Computed values

## HfCrCuS$_{4}$ (Imma, No. 74), (011)-oriented surface, outermost layer a half-occupied layer of Cr, subsurface Cu
DFT-r2SCAN results
surface energy: 0.74 J/m2

## Mg2Si (Fm-3m), (311) surface, 11.4 Å film
HSE12s results
remark: doubtful: it includes the strain energy of another functional's geometry
surface energy: 1.24 J/m2

## sulvanite-type NbCu$_{3}$Te$_{4}$, (100)-oriented surface
r2SCAN+rVV10 results
remark: may be polar
surface energy: 0.68 J/m2

## Mo$_{2}$Nb$_{2}$Zr (Cmcm, No. 63), (001)-oriented surface, film 9.3 angstroms in thickness
PET-MAD-S 1.6 (machine-learned potential) results
surface energy: 2.31 J/m2

## HfPbO$_{3}$ (C2/m, No. 12), (110)-oriented surface, film 11.2 angstroms in thickness
DFT-HSE06 results
surface energy: 0.49 J/m2

## SrCaGe (F-43m), (110) surface, 10.4 Å film
DFT-PBEsol results
surface energy: 0.65 J/m2

## Lu2Mo4O15 (P21/c), (011) surface
DFT-r2SCAN results
surface energy: 0.54 J/m2

## AlSiP$_{3}$ (Pnma, No. 62), (012)-oriented surface
DFT-r2SCAN results
remark: may be polar
surface energy: 0.88 J/m2